Within DFT (PBE), B2 PdCu [Pm-3m] is found to have a mean Fermi velocity of 3.795 10⁵ m/s, a shear modulus (Hill average) of 46.57 GPa, a Young's modulus (Hill average) of 127.3 GPa, an elastic constant C11 of 179.4 GPa, an elastic constant C12 of 149.4 GPa and an elastic constant C44 of 94.74 GPa.